DFT results

Within DFT-r2SCAN, ZnRh2Se4 (Fd-3m) is found to have a S_vib(50 K) of 17.5 J/(mol K), a S_vib(100 K) of 66.5 J/(mol K), a S_vib(200 K) of 156.8 J/(mol K), a S_vib(298 K) of 219.8 J/(mol K), a S_vib(600 K) of 337.4 J/(mol K) and a S_vib(1000 K) of 425.6 J/(mol K).